DFT results

When Be₂CuScTe₄ (space group No. 121) (in the unit cell of Be₂CuGaTe₄) is calculated with r2SCAN, the elastic Debye temperature is 195.0 K.
When BaSr₃Sb₄H₄ (space group No. 1) is calculated with PET-OMat-S (machine-learned potential), the elastic Debye temperature is 196.2 K.
When Ni₂Ag₃ (space group No. 71) (in the unit cell of Ni₂Cu₃) is calculated with PBEsol, the elastic Debye temperature is 427.6 K.
We ran PBEsol on Sc₂RuNi (space group No. 123) and found that its elastic Debye temperature is 416.1 K.
We ran SevenNet-l3i5 (machine-learned potential) on BaCa₅Ga₂O₂ (space group No. 139) and found that its elastic Debye temperature is 302.1 K.
We ran PBEsol on Be₂CuGaTe₄ (space group No. 121) and found that its elastic Debye temperature is 273.7 K.
We ran PBEsol on CdBiP (space group No. 24) and found that its elastic Debye temperature is 173.2 K.
We ran r2SCAN on La8W2Te4SeS (space group C2/m) (on the lattice of La8Sb2Te4SeS) and found that its elastic Debye temperature is 201.0 K.
We ran PBEsol on BiFeB2O6 (space group R-3) (remark: not the ground state) and found that its elastic Debye temperature is 488.7 K.
When MgScCu₂ (space group No. 123) is calculated with PBEsol, the elastic Debye temperature is 367.6 K.
When ZrAuZn₂ (space group No. 216) is calculated with PBEsol, the elastic Debye temperature is 209.2 K.
We ran PBEsol on BaSc₂Zn₂ (space group No. 65) and found that its elastic Debye temperature is 194.0 K.
We ran PBEsol on AlVO4 (space group Cmcm) and found that its elastic Debye temperature is 656.2 K and its hole mass (harmonic mean over directions) is 1.871 m_e.
When ZnGa₂SnN₄ (space group No. 82) is calculated with PBEsol, the elastic Debye temperature is 522.8 K.
When GaVSe₄ (space group No. 30) is calculated with PBEsol, the elastic Debye temperature is 278.2 K.
When AgInSTe (space group No. 24) is calculated with PBEsol, the elastic Debye temperature is 175.7 K.